Computed values

r2SCAN gives Sr4AlRuO8 (space group Cmmm) (at 300 K) a frequency ω at which the normalized cumulative κL reaches 50% of 72 1/cm and a frequency ω at which the normalized cumulative κL reaches 90% of 245 1/cm.
r2SCAN+rVV10 predicts that Ba4OI6 (space group P63mc) (absolute temperature 300 K) has a frequency ω at which the normalized cumulative κL reaches 50% of 20 1/cm and a frequency ω at which the normalized cumulative κL reaches 90% of 79 1/cm.
r2SCAN gives CrGaPt2O8 (space group Cmmm) (absolute temperature 600 K) a frequency ω at which the normalized cumulative κL reaches 50% of 96 1/cm and a frequency ω at which the normalized cumulative κL reaches 90% of 212 1/cm.
r2SCAN+rVV10 predicts that BiZnSr2Sb (space group Cmc21) (absolute temperature 600 K) has a frequency ω at which the normalized cumulative κL reaches 50% of 29 1/cm and a frequency ω at which the normalized cumulative κL reaches 90% of 94 1/cm.